First-principles data

Crystal  Space group  Functional  Remark  Result  experiment
vanadium antimonide  No. 63  r²SCAN  -  density 6.81 g/cm³; cohesive energy 3.86 eV/atom; states at Fermi level 0.18 per eV per atom  -
BiMn2O5  No. 55  r2SCAN+U  -  density 7.08 g/cm³; energy above competing phases -49 meV/atom  density 7.133 g/cm³ (pycnometry)
AgBiRuO4  P-1  r2SCAN+rVV10  -  density 8.55 g/cm³; energy above competing phases 158 meV/atom; cohesive energy 4.33 eV/atom  -
NaAg3SnTe4  No. 215  r²SCAN  -  density 5.184 g/cm³; mean distance to the nearest neighbour 2.845 Å; lattice constant a 6.787 Å; mean distance from the Sn site to its 4 nearest neighbours 2.768 Å  -
aluminum arsenide  -  r2SCAN+rVV10  -  density 3.72 g/cm³; energy above competing phases -608 meV/atom; cohesive energy 4.01 eV/atom  density 3.76 g/cm³ (zincblende, calculated from lattice parameter), cohesive energy 774 kJ/mol (zincblende, heat of atomization at 298 K, from thermochemical data)
NdEuMn4Ge4  No. 123  r²SCAN  -  density 7.01 g/cm³; energy above competing phases 3 meV/atom; states at Fermi level 0.56 per eV per atom  -
amorphous InTe (atomic ratio In:Te = 19:81)  -  r2SCAN+rVV10  a learned potential made the glass  density 5.745 g/cm³; mean coordination 2.82; mean bond length 2.870 Å; formation energy -0.0845 eV/atom  -
indium(III) selenide  No. 164  r2SCAN+rVV10  -  density 5.97 g/cm³; energy above competing phases 21 meV/atom; cohesive energy 3.32 eV/atom  In2Se3 (orthorhombic): density 5.67 g/cm³; In2Se3 (phase not stated): cohesive energy 3.05 eV per atom (heats of formation)
amorphous Al–Si–Y–O–N (15.6 at.% Al, 11.7 at.% Si, 11.7 at.% Y, 53.6 at.% O and 7.3 at.% N)  -  r2SCAN+rVV10  a learned potential made the glass  density 3.62 g/cm³  -
WNiTaP glass (atomic ratio W:Ni:Ta:P = 30:25:20:25)  -  r²SCAN  a learned potential made the glass  density 13.3 g/cm³  -
Ag3Ga2BiSe6  No. 12  r²SCAN  -  density 7.270 g/cm³; mean distance to the nearest neighbour 2.695 Å; lattice constant a 6.772 Å; lattice constant b 11.73 Å; lattice constant c 6.970 Å; β of the conventional cell 109.0 °  -
Ag3Sn  I4/mmm  r2SCAN+rVV10  -  density 9.94 g/cm³; energy above competing phases 23 meV/atom; cohesive energy 3.22 eV/atom; states at Fermi level 0.29 per eV per atom  Ag3Sn (Cu3Ti type (oP8), Pmmn): density 9.93 g/cm³